Simulation summary

With r²SCAN+U, we obtain for BaNi4O8 in R-3m a thermal expansion coefficient along the a axis at 300 K of 5.3 ppm/°C, a coefficient of linear thermal expansion (CLTE) parallel to b at 300 K of 5.3 ppm/°C and a lattice thermal expansion coefficient (1/c)(dc/dT) at 300 K of 7.3 ppm/°C.